PET-OMat-S (machine-learned potential) gives monoclinic cobalt diantimonide (space group #14) a volume of the conventional unit cell of 245.0 Å³ and a number of atoms in the cell of 12.
MACE-MPA-0 (machine-learned potential) gives Ba₃SrTa₂S₉ (space group #164) a unit cell volume (Z = 1) of 413.1 Å³ and a volume per atom of 27.54 Å³.
r²SCAN predicts that Ti₅Ga₂Sn₂ (space group #14) has a cell volume (Z = 2) of 325.6 Å³ and a volume per atom of 18.09 Å³.
PET-OMAD-S (machine-learned potential) gives WMoRu6 (space group P-6m2) a unit cell volume (8 atoms) of 110.5 Å³.
r2SCAN+SOC predicts that Pb₅Si₃ (space group #38) has a unit cell volume (Z = 2) of 515.9 Å³ and a volume per atom of 32.24 Å³.
r2SCAN+rVV10 predicts that La6As5P (space group C2/m) has a unit-cell volume of 699.6 Å³ and a number of atoms in the cell of 24.
MACE-MPA-0 (machine-learned potential) gives Ta₂WZrC₄ (space group #65) a unit cell volume (Z = 2) of 181.5 Å³.
r²SCAN gives ScMnCu4Al2 (space group P4/mmm) a conventional cell volume (8 atoms) of 110.6 Å³ and a volume per atom of 13.83 Å³.
LDA predicts that LiCuIn₂Se₄ (space group #121) has a volume of the unit cell of 390.2 Å³ and a number of formula units Z of 2.
PBEsol predicts that AlInSiS (space group #9) has a cell volume V of 383.6 Å³ and a number of formula units Z of 4.
r²SCAN gives BaCu₂Al (space group #166) a cell volume (hexagonal axes) of 275.5 Å³, a number of atoms in the cell of 12 and a volume per atom of 22.96 Å³.
r²SCAN gives Zr2Ge2SbTe (space group Pmma) a unit cell volume (12 atoms) of 257.8 Å³.
PET-OMat-S (machine-learned potential) predicts that Ti₂MnRh₂PdGa₂ (space group #115) has a conventional cell volume (Z = 1) of 112.7 Å³.
r2SCAN+U predicts that V₅O₁₂ (space group #14) has a unit cell volume (Z = 4) of 1000 Å³.
PBEsol gives CaIn₂PbI₃Br₃ (space group #1) a unit cell volume of 387.2 Å³ and a number of formula units Z of 1.
PBEsol gives AlCu₇ (space group #10) a cell volume (Z = 1) of 93.83 Å³.